Simulation summary

- BeO [#136]: r2SCAN unit cell volume (8 atoms) 57.12 Å³
- Co2Pd2RuSi5 [#99]: PBEsol unit cell volume 121.6 Å³, number of formula units Z 1